DFT results

compound, functional, volume of the conventional unit cell (Z = 1) [Å³], volume per atom [Å³]
CsCl-type TiAl, MACE-MPA-0 (machine-learned potential), 32.71, 16.35